Calculated properties

Crystal	Space group	Functional	Result	observed
Ru3La2B5	C2, No. 5	DFT (r2SCAN)	shear modulus μ 70.3 GPa; elastic modulus 184 GPa; Poisson's ratio 0.31; calculated density 7.30 g/cm^3; modulus of hydrostatic compression 156 GPa; universal anisotropy index A^U 0.98	-
SiP2O7	C2/c, No. 15	DFT (r2SCAN)	shear modulus μ 53 GPa; elastic modulus 138 GPa	-
Al2Y6N	Fm-3m, No. 225	DFT (r2SCAN)	shear modulus μ 44.7 GPa; elastic modulus 109 GPa; Poisson's ratio 0.22; calculated density 4.50 g/cm^3; modulus of hydrostatic compression 64.0 GPa; universal anisotropy index A^U 0.14	-
Mg2SbSe	R-3m, No. 166	DFT (r2SCAN)	shear modulus μ 16.7 GPa; elastic modulus 45.7 GPa; Poisson's ratio 0.37; calculated density 4.53 g/cm^3; modulus of hydrostatic compression 57.1 GPa; universal anisotropy index A^U 14	-
ZnScGaZrN4	P3m1	DFT (r2SCAN)	shear modulus μ 114 GPa; elastic modulus 287 GPa	-
ZnBaOTe	R3m, No. 160	DFT (r2SCAN)	shear modulus μ 23 GPa; elastic modulus 60 GPa	-
VK3O2S2	P21/c, No. 14	DFT (r2SCAN)	shear modulus μ 11.9 GPa; elastic modulus 30.2 GPa; Poisson's ratio 0.27; calculated density 2.31 g/cm^3; modulus of hydrostatic compression 21.7 GPa; universal anisotropy index A^U 0.50	-
NH4N5	Pcca, No. 54	r2SCAN+rVV10	shear modulus μ 7.9 GPa; elastic modulus 21.4 GPa; Poisson's ratio 0.35; calculated density 1.63 g/cm^3; modulus of hydrostatic compression 18.6 GPa; universal anisotropy index A^U 2.8	NH4N5 (solid): density 1.486 g/cm³
Co3Fe4	R-3m, No. 166	DFT (r2SCAN)	shear modulus μ 107 GPa; elastic modulus 273 GPa	-
AgSb2F11	I4/mcm, No. 140	DFT (r2SCAN)	shear modulus μ 7.2 GPa; elastic modulus 19.9 GPa; Poisson's ratio 0.39; calculated density 4.25 g/cm^3; modulus of hydrostatic compression 29.1 GPa; universal anisotropy index A^U 16	-
Nb7Sr6O21	R-3, No. 148	DFT (r2SCAN)	shear modulus μ 99 GPa; elastic modulus 254 GPa	-
AlRu9Zr2C3	Pmmm, No. 47	DFT (r2SCAN)	shear modulus μ 163 GPa; elastic modulus 409 GPa	-